## Pr2Os3Rh3B4 (P6/mmm)
r2SCAN+rVV10 results
cell volume V (12 atoms): 162.5 Å³

## AlSeCl (P3m1)
LDA results
unit-cell volume: 73.51 Å³
number of atoms in the cell: 3

## Nb$_{3}$Cr (Fm-3m)
r²SCAN results
unit cell volume: 260.8 Å³
number of formula units Z: 4

## NaMnO$_{2}$ (sodium manganese(III) oxide) (P-1)
r²SCAN results
unit cell volume: 42.78 Å³
number of atoms in the cell: 4

## Hf$_{3}$Si$_{3}$N$_{8}$ (R3)
MACE-MPA-0+D3(BJ) (machine-learned potential) results
cell volume V (hexagonal axes): 475.4 Å³
number of formula units Z: 3

## MnFe$_{2}$Pt$_{4}$Pd$_{5}$ (Pmmm)
PBEsol results
conventional cell volume: 170.6 Å³
number of atoms in the cell: 12

## LaCoIr (Imma)
HSE06 results
unit cell volume: 206.3 Å³
number of atoms in the cell: 12

## MgSnSb$_{2}$ (Ima2)
PBE results
volume of the unit cell: 442.3 Å³
number of atoms in the cell: 16
volume per atom: 27.64 Å³

## CuHgTlTe$_{3}$ (Cm)
PET-OMAD-S (machine-learned potential) results
unit cell volume (Z = 2): 383.8 Å³

## Pt$_{2}$CuAl$_{3}$ (P4/mmm)
LDA results
volume of the unit cell (6 atoms): 81.92 Å³

## ScY2LuO6 (P3m1)
HSE06 results
conventional cell volume (10 atoms): 126.8 Å³

## Cs$_{2}$KAt$_{3}$ (P-3m1)
PBEsol results
unit-cell volume (Z = 1): 329.0 Å³
volume per atom: 54.84 Å³

## NaO2 (P42/mnm)
CHGNet 0.3.0 (machine-learned potential) results
volume of the unit cell (Z = 2): 84.60 Å³
volume per atom: 14.10 Å³

## MoFe$_{2}$GaN (P4/mmm)
mBEEF results
cell volume V (Z = 1): 58.52 Å³

## bcc elemental potassium
r2SCANh results
unit cell volume: 153.2 Å³
number of atoms in the cell: 2

## LaOF (lanthanum oxide fluoride) (Pnma)
r²SCAN results
volume of the unit cell (Z = 4): 177.7 Å³

## Ti$_{5}$Mo$_{3}$ (Pmm2)
PET-OMAD-S (machine-learned potential) results
conventional cell volume: 126.8 Å³
number of atoms in the cell: 8

## SrLaAg2Sb2 (P-3m1)
PBEsol results
unit cell volume: 160.4 Å³
number of formula units Z: 1
volume per atom: 26.74 Å³

## Tl3AsS3 (R3m)
r2SCAN+rVV10 results
unit cell volume (hexagonal axes, 21 atoms): 554.4 Å³

## TaRuPtPd (Pmmm)
PBEsol results
unit-cell volume: 59.12 Å³
number of formula units Z: 1

## ZrNi$_{2}$Pd (P4/mmm)
r²SCAN results
unit cell volume: 55.76 Å³
number of formula units Z: 1

## CdZnO$_{2}$ (P4/mmm)
MACE-MPA-0 (machine-learned potential) results
volume of the conventional unit cell: 48.23 Å³
number of atoms in the cell: 4

## HfW$_{2}$TiSi$_{4}$ (Pm)
r²SCAN results
conventional cell volume (8 atoms): 120.1 Å³

## Li$_{3}$GaAl$_{2}$O$_{6}$ (Pna2$_{1}$)
r²SCAN results
unit cell volume (48 atoms): 493.0 Å³